{"compound": "GaAgMg2Te4", "space_group": "I-42m", "system": "+1.5% uniaxial strain parallel to [001]", "method": "PET-OMAD-S (machine-learned potential)", "energy relative to the unstrained cell [meV/atom]": 0.640, "uniaxial stress, positive in tension [GPa]": 0.427}
{"compound": "InAl2N3", "space_group": "I-4m2", "system": "+0.5% biaxial strain in the (001) plane", "method": "MACE-MPA-0 (machine-learned potential)", "energy relative to the unstrained cell [meV/atom]": 0.381, "mean in-plane stress, positive in tension [GPa]": 0.996}
{"compound": "reidite-type HfSiO4", "system": "+2.4% (110) biaxial strain, out-of-plane dimension fixed", "method": "OFR2", "energy relative to the unstrained cell [meV/atom]": 18.20, "mean in-plane stress, positive in tension [GPa]": 12.37}
{"compound": "AgBC4N4", "space_group": "P-43m", "system": "-0.8% uniaxial strain along [001]", "method": "r2SCAN meta-GGA", "energy relative to the unstrained cell [meV/atom]": 0.052, "uniaxial stress, positive in tension [GPa]": -0.018}
{"compound": "Cu8Ge", "space_group": "I4/mmm", "system": "+1% biaxial strain parallel to (001)", "method": "PET-MAD-S 1.6 (machine-learned potential)", "energy relative to the unstrained cell [meV/atom]": 0.808, "mean in-plane stress, positive in tension [GPa]": 1.054}
{"compound": "GaGeO3", "space_group": "P-31m", "system": "-3.6% uniaxial strain parallel to [11-20]", "method": "r2SCAN meta-GGA", "energy relative to the unstrained cell [meV/atom]": 11.83, "uniaxial stress, positive in tension [GPa]": -8.309}
{"compound": "Mg2Zn2SSe3", "space_group": "P3m1", "system": "-2% uniaxial strain along [11-20]", "method": "DFT (PBEsol)", "energy relative to the unstrained cell [meV/atom]": 1.750, "uniaxial stress, positive in tension [GPa]": -1.215}
{"compound": "AlGa4In2P7", "space_group": "Imm2", "system": "-2% uniaxial strain parallel to [100]", "method": "r2SCAN meta-GGA", "energy relative to the unstrained cell [meV/atom]": 3.583, "uniaxial stress, positive in tension [GPa]": -2.661}